First-principles data

compound  space group  system  theory  result
CaPb$_{2}$Te$_{3}$  Immm  -  PET-OMat-S (machine-learned potential)  min. optical phonon freq. at Γ (imag. as negative) 36.41 cm-1; orientation-averaged phonon thermal conductivity at 300 K 1.030 W/(m K); isotropic average of the lattice thermal conductivity tensor at 300 K in the absence of isotopic disorder 1.033 W/(m K)
Ni5PdSbTe2  I4mm  -  r2SCAN  optical reflectivity R at 450 nm 40 %; optical reflectivity R at 550 nm 48 %; optical reflectivity R at 633 nm 61 %; optical reflectivity R at 650 nm 62 %
GeInTi$_{6}$  Amm2  -  r2SCAN  theoretical density 5.75 g/cc
Cs$_{4}$Te$_{4}$Zr  C2/c  -  HSE06  theoretical minimum direct energy gap 3.05 eV
CeO$_{2}$(110) (Fm$\bar{3}$m) on top of Rb$_{2}$Se(110) (Fm$\bar{3}$m)  -  -  r2SCAN+rVV10  work of separation per unit area 0.958 J m-2; shortest distance across the interface 2.82 Å; interfacial dipole 0.520 eV
NaLiNb2Te4  P-3m1  -  HSE06  theoretical minimum direct energy gap 1.15 eV; theoretical E$_{g}$ (with SOC) 0.80 eV; theoretical direct gap E$_{g}$,dir with spin-orbit coupling included 1.00 eV
La2Pd5Sn2  P4/mmm  -  r2SCAN  Im ε$_{inter}$ at ħω = 0.5 eV 26; Im ε$_{inter}$ at ħω = 0.75 eV 16; Im ε$_{inter}$ at ħω = 1 eV 19; Im ε$_{inter}$ at ħω = 1.25 eV 39; Im ε$_{inter}$ at ħω = 1.5 eV 22; Im ε$_{inter}$ at ħω = 2 eV 17
Ca2ZrSnN4  P2/m  at 2 GPa  PBEsol  min. optical phonon freq. at Γ (imag. as negative) 98.06 cm-1